{"formula": "NiAs-type magnesium selenide", "sg": "P6_3/mmc", "xc": "r2SCAN", "shortest Mg–Se distance [Å]": 2.74}
{"formula": "KNiPuSe3", "sg": "P21/m", "xc": "r2SCAN+rVV10", "shortest Ni–Se distance [Å]": 2.37, "shortest Pu–Se distance [Å]": 2.83, "shortest K–Se distance [Å]": 3.29}
{"formula": "cadmium pyrotantalate", "sg": "Fd-3m", "xc": "r2SCAN", "shortest Ta–O distance [Å]": 1.97, "shortest Cd–O distance [Å]": 2.25}
{"formula": "GeNa2Se4Zr", "sg": "P2/m", "xc": "r2SCAN", "shortest Zr–Se distance [Å]": 2.68, "shortest Ge–Se distance [Å]": 2.78, "shortest Na–Se distance [Å]": 2.95}
{"formula": "Cl5Cu2K2", "sg": "Ima2", "xc": "r2SCAN+U+rVV10", "shortest Cu–Cl distance [Å]": 2.25, "shortest K–Cl distance [Å]": 3.01}